| compound | symmetry | case | functional | remark | result |
|---|---|---|---|---|---|
| Y2FeC4 | Ibam | - | r²SCAN | - | field gradient Vzz (Y) 4.71 ×10²¹ V/m²; field gradient's asymmetry (Y) 0.11; field gradient Vzz (Fe) -7.54 ×10²¹ V/m²; field gradient's asymmetry (Fe) 0.31 |
| Mg3Al2Si3O12 | Ia-3d | Li on Mg's site, in the growth that favours it most | r2SCAN with HSE06 band edges | further charges may be stable | formation energy with Fermi level at valence band top (charge 0) 1.72 eV; formation energy with Fermi level at valence band top (charge -1) 3.38 eV |
| MnCo3 | Immm | - | r²SCAN | - | field gradient Vzz (Mn) -0.66 ×10²¹ V/m²; field gradient's asymmetry (Mn) 0.24; quadrupole coupling size (Mn) 5.28 MHz; highest NQR line (Mn) 1.57 MHz |
| AgNi2F6 | P4_2/mnm | - | HSE | - | theoretical least direct gap 2.04 eV |
| Sc2MgO | R-3m | - | r²SCAN | - | electrons per atom (filled shells, Sc 3d) 1.9; band centre from the Fermi level (filled shells, Sc 3d) -1.75 eV; electrons per atom (filled shells, O 2p) 4.9; band centre from the Fermi level (filled shells, O 2p) -6.76 eV |
| Cs4Mg3H10 | Cmce | substitutional scandium impurity at the magnesium site (Sc_Mg), 8f (0, 0.12, 0.84), at equilibrium with the competing phases the host would decompose into | r2SCAN with HSE06 band edges | further charges may be stable | formation energy with Fermi level in mid gap 0.37 eV |
| Zn2FeTa2O8 | C2/c | - | r2SCAN+U | - | electrons per atom (filled shells, Zn 3d) 9.9; band centre from the valence band top (filled shells, Zn 3d) -6.03 eV; electrons per atom (filled shells, Fe 3d) 6.1; band centre from the valence band top (filled shells, Fe 3d) -3.30 eV; electrons per atom (filled shells, Ta 5d) 2.3; band centre from the valence band top (filled shells, Ta 5d) -5.46 eV |
| AgGa | R-3m | - | r²SCAN | - | electrons per atom (filled shells, Ag 4d) 9.8; band centre from the Fermi level (filled shells, Ag 4d) -5.04 eV; electrons per atom (filled shells, Ga 4s) 1.2; band centre from the Fermi level (filled shells, Ga 4s) -5.68 eV; electrons per atom (filled shells, Ga 4p) 2.0; band centre from the Fermi level (filled shells, Ga 4p) -4.30 eV |
| Ba2Ir3SbO12 | C2 | - | r²SCAN | - | electrons per atom (filled shells, Sb 5p) 1.0; band centre from the valence band top (filled shells, Sb 5p) -5.68 eV; electrons per atom (filled shells, O 2p) 4.9; band centre from the valence band top (filled shells, O 2p) -3.70 eV |
| Cs2LiAlCl6 | Fm-3m | - | SCAN | - | electron effective mass 0.51 electron masses |
| Au4Sn3 | I-43d | - | r²SCAN | - | formation energy -0.03 eV per atom |
| EuHgPb | P6_3mc | - | r²SCAN | - | states at Fermi level with spin-orbit coupling 0.23 per eV per atom |
| Li4Ca2MgSi2N6 | C2/m | interstitial H, in the growth that favours it most | r2SCAN with HSE06 band edges | - | formation energy with Fermi level at valence band top (charge +1) -0.81 eV; formation energy with Fermi level at valence band top (charge -1) 5.11 eV |
| Ru3Pt | P-6m2 | - | PBEsol+DMFT at 600 K with a fixed double counting | - | magnetic ions' share of the states at the poorer edge of the gap by DMFT, taken as 0 if there is no gap or a wide band sets it 0.00 % |
| Ti5NbSb2 | P-4m2 | - | r²SCAN | - | magnetisation 0.36 T; spin polarisation at Fermi level -10 % |
| monoclinic Cu2SiS3 | - | shear strain of +3.6% between the [100] and [010] directions | r²SCAN | - | hole mass (harmonic mean over directions) 0.725 m_e; energy relative to the unstrained cell 3.026 meV/atom; shear stress 1.538 GPa |
| ordered W0.5Mo0.5TeSe | P3m1 | - | r2SCAN+rVV10 | - | electron mass (in the ab plane) 0.47 m_e |
| RbAu3Tl4 | P4/mmm | - | r²SCAN | - | reflectance (450 nm) 55 %; reflectance (550 nm) 49 %; reflectance (633 nm) 54 %; reflectance (650 nm) 53 % |
| PdP2 | C2/c | substitutional carbon impurity at the phosphorus site (C_P), at the chemical potential limit most favorable to the defect | r2SCAN with HSE06 band edges | - | formation energy with Fermi level at valence band top (charge 0) 3.06 eV; formation energy with Fermi level at valence band top (charge -1) 3.08 eV |
| Tl3UNp3S8 | R-3m | - | r2SCAN+rVV10 | - | spin polarisation of current 100 % |
| PtPd2Cd | P4/mmm | - | PET-MAD-S 1.6 (machine-learned potential) | without LO-TO splitting | highest zone-center phonon 199 cm⁻¹ |
| (011)-oriented MgNiIr surface | Imma | outermost layer a half layer of Mg, subsurface Ir | r²SCAN | - | work function 4.10 eV |
| PbZr3O2 | Pc | - | r2SCAN+rVV10 | - | formation energy -2.02 eV per atom |
| Chevrel phase InMo6S8 | - | - | r²SCAN | - | absorption of a small sphere in water (400 to 700 nm) 10 μm²/μm³; absorption of a small sphere in water (700 to 1350 nm) 3.8 μm²/μm³ |